Simulation summary

Na$_2$Mg$_5$In$_3$ (I4/mmm) by linear response in r2SCAN → electron-phonon coupling λ 0.30
Sc$_2$Zn$_{15}$Al$_2$ (R$\bar{3}$m) by linear response in r2SCAN → electron-phonon coupling λ 0.28
Sc$_4$O$_3$N (R$\bar{3}$m) by linear response in r2SCAN → electron-phonon coupling λ 0.70
NdB (Cmcm) by linear response in r2SCAN → electron-phonon coupling λ 0.50